Computed values

Q: What does r2SCAN+rVV10 give for orthorhombic ZnGaSnSb3 (zinc gallium tin antimonide) (No. 44)?
A: The net magnetic moment is 0.00 μB/formula unit.

Task: estimate the r²SCAN result for orthorhombic Th3Te (thorium telluride) (No. 63).
Answer: net magnetic moment 0.00 μB/formula unit

Q: What does r2SCAN+rVV10 give for rhombohedral CaBi2Cl2 (calcium bismuth chloride) (No. 166)?
A: The net magnetic moment is 0.00 μB/formula unit.

Q: What does HSE12s give for monoclinic Cr3Hf2Ta3C8 (chromium hafnium tantalum carbide) (No. 10) (remark: another spin order may be lower)?
A: The net magnetic moment is 7.91 μB/formula unit.

Task: estimate the HSE result for orthorhombic FeIn2 intermetallic (No. 70) (remark: not the ground state).
Answer: net magnetic moment 2.82 μB/formula unit

Task: estimate the r²SCAN result for monoclinic YbNaSi2O6 (No. 15) (remark: the magnetic order is undecided).
Answer: net magnetic moment 0.00 μB/formula unit

Q: What does r2SCAN-L give for Co3PtNi2 (I41/amd) (remark: another spin order may be lower)?
A: The net magnetic moment is 7.01 μB/formula unit.

Task: estimate the GGA-PBEsol result for trigonal Ta2CrRh9 intermetallic (No. 164) (remark: another spin order may be lower).
Answer: net magnetic moment 1.00 μB/formula unit

Task: estimate the r2SCAN+rVV10 result for cubic YSc3Pt4Sb4 (yttrium scandium platinum antimonide) (No. 215).
Answer: net magnetic moment 0.00 μB/formula unit

Q: What does HISS give for monoclinic CrRh2Te4 (chromium rhodium telluride) (No. 12) (remark: other calculations of this phase find no net moment)?
A: The net magnetic moment is 4.06 μB/formula unit.

Q: What does mBEEF give for Co5Pd (P-6m2) (remark: another spin order may be lower)?
A: The net magnetic moment is 9.19 μB/formula unit.

Q: What does r²SCAN give for orthorhombic Rb2PdSe2 (rubidium palladium selenide) (No. 71)?
A: The net magnetic moment is 0.00 μB/formula unit.

Q: What does TPSS give for tetragonal NbPd2Cu intermetallic (No. 123) (remark: doubtful: a missing or small moment may come from starting with too little spin, or none)?
A: The net magnetic moment is 0.00 μB/formula unit.

Task: estimate the r²SCAN result for monoclinic Ti5MnC6 (titanium manganese carbide) (No. 12).
Answer: net magnetic moment 0.00 μB/formula unit

Q: What does r²SCAN give for tetragonal FePd7 intermetallic (No. 139)?
A: The net magnetic moment is 5.78 μB/formula unit.

Task: estimate the BEEF-vdW result for RhNi3Ag2 (Amm2) (remark: another spin order may be lower).
Answer: net magnetic moment 2.43 μB/formula unit

Q: What does PBEsol+SOC give for tetragonal Ir2CoNiAl4 intermetallic (No. 99) (remark: another spin order may be lower)?
A: The net magnetic moment is 0.59 μB/formula unit.

Q: What does LAK give for monoclinic Ti2Ta2CN3 (No. 6) (remark: another spin order may be lower)?
A: The net magnetic moment is 2.49 μB/formula unit.

Task: estimate the r2SCAN+U result for tetragonal VFeSbO6 (No. 102) (remark: the magnetic order is undecided).
Answer: net magnetic moment 0.00 μB/formula unit

Task: estimate the r²SCAN result for tetragonal W2Si (tungsten silicide) (No. 129).
Answer: net magnetic moment 0.00 μB/formula unit

Q: What does r2SCAN+rVV10 give for hexagonal Mn2Ga2S5 (manganese gallium sulfide) (No. 194) (remark: not the ground state)?
A: The net magnetic moment is 10.00 μB/formula unit.

Q: What does r2SCAN+rVV10 give for rhombohedral SrTh13RuS13 (strontium thorium ruthenium sulfide) (No. 146)?
A: The net magnetic moment is 0.00 μB/formula unit.

Task: estimate the r2SCAN+U result for monoclinic Fe3P4O14 (No. 14).
Answer: net magnetic moment 0.00 μB/formula unit

Task: estimate the r2SCAN+rVV10 result for Na2Se (Pnma).
Answer: net magnetic moment 0.00 μB/formula unit